Formula, Symmetry, Functional, Remark, Result
PbMgSSe, Pmm2, PET-MAD-S 1.6 (machine-learned potential), -, conventional cell volume (Z = 1) 104.6 Å³
monoclinic CrSbF8, C2/c, r²SCAN+U+rVV10, -, conventional cell volume (Z = 4) 664.0 Å³; volume per atom 16.60 Å³
β-SnF2, P212121, GGA-PBEsol, -, conventional cell volume 205.7 Å³; number of formula units Z 4
triclinic Ag3Au4Zn4, P-1, r²SCAN, -, conventional cell volume (Z = 1) 179.4 Å³
monoclinic Ho2(CO3)(OH)4, P21/c, r²SCAN+rVV10, -, conventional cell volume (56 atoms) 556.1 Å³; volume per atom 9.930 Å³
cubic PuRu2, Fd-3m, SOGGA, -, conventional cell volume (24 atoms) 398.1 Å³
SrYMg4Ir2, Amm2, HSE, -, conventional cell volume (Z = 2) 361.7 Å³
trigonal MgMnVO3, P3m1, r²SCAN, -, conventional cell volume (Z = 1) 59.76 Å³
cubic Ba2FeRuO6, Fm-3m, HSE, -, conventional cell volume (40 atoms) 512.4 Å³
orthorhombic Cu2CdPbS2Se2, Fmm2, r²SCAN, -, conventional cell volume (Z = 4) 758.1 Å³; volume per atom 23.69 Å³
Cu3Se2, R32, r²SCAN+SOC, -, conventional cell volume (hexagonal axes) 252.1 Å³; number of formula units Z 3
tetragonal Pb3Si5, I-42m, HSE, -, conventional cell volume 427.0 Å³; number of formula units Z 2; volume per atom 26.69 Å³
MnP2O6, C2/c, r²SCAN+U, -, conventional cell volume (36 atoms) 436.3 Å³
hexagonal YGe2, P6/mmm, r²SCAN+D3(BJ)+SOC, -, conventional cell volume 63.43 Å³; number of atoms in the cell 3; volume per atom 21.14 Å³
orthorhombic FeN2, Pnnm, PET-OMat-S (machine-learned potential), -, conventional cell volume 45.91 Å³; number of atoms in the cell 6
rhombohedral BeHg3TeS3, R3m, DFT-LDA, -, "conventional cell volume (hexagonal axes, 24 atoms) 560.6 Å³"
monoclinic Y3RhGe3, C2/m, r²SCAN, -, conventional cell volume (Z = 4) 593.9 Å³; volume per atom 21.21 Å³
Li4Al2Ti5Nb4O25, P1, r²SCAN, -, conventional cell volume 464.0 Å³; number of formula units Z 1
rhombohedral Sb3Se2, R-3m, r²SCAN, -, conventional cell volume (hexagonal axes) 427.4 Å³; number of formula units Z 3
tetragonal FeAuNi, I4mm, SCAN+rVV10, -, conventional cell volume (6 atoms) 78.30 Å³
cubic Ba2GaNbO6, Fm-3m, GGA-PBEsol, -, conventional cell volume (Z = 4) 517.1 Å³; volume per atom 12.93 Å³
cubic BaSrZrSnO6, F-43m, r²SCAN, -, conventional cell volume 565.6 Å³; number of atoms in the cell 40
tetragonal LaC2, I4/mmm, revPBE, -, conventional cell volume (6 atoms) 104.6 Å³
monoclinic AlGaTe3, Cc, GGA-PBEsol, -, conventional cell volume 619.2 Å³; number of formula units Z 4
hexagonal Sn, P6/mmm, GGA-PBE, -, conventional cell volume 28.16 Å³; number of atoms in the cell 1
InGa4P4Sb, Imm2, r²SCAN, -, conventional cell volume 454.9 Å³; number of formula units Z 2
rhombohedral Cd3HgZn4Te8, R3m, GGA-PBEsol, -, conventional cell volume (hexagonal axes) 1491 Å³; number of formula units Z 3
monoclinic Si5GeP6, Cm, r²SCAN+D3(BJ), -, conventional cell volume (Z = 2) 491.5 Å³
rhombohedral SrTl2MoWO8, R3m, r²SCAN, -, "conventional cell volume (hexagonal axes, 39 atoms) 685.1 Å³"
tetragonal CsInCl3, I4/m, revPBE, -, conventional cell volume (100 atoms) 3734 Å³
orthorhombic CrC6O6, Pnma, r²SCAN, -, conventional cell volume 808.6 Å³; number of atoms in the cell 52
tetragonal FeRu2Rh, I-4m2, SevenNet-l3i5 (machine-learned potential), not the ground state, conventional cell volume 107.1 Å³; number of atoms in the cell 8